[r²SCAN] Ga5In4Cs3 (space group I-4m2, No. 119): net moment = 0.00 μB/formula unit
[r2SCAN+rVV10] Si2(CN2)N2 (space group Cc): net moment = 0.00 μB/formula unit
[r²SCAN] TaBi7O16 (space group P-1, No. 2): net moment = 0.00 μB/formula unit
[r²SCAN] ZrY3O (space group Pm-3m, No. 221): net moment = 0.00 μB/formula unit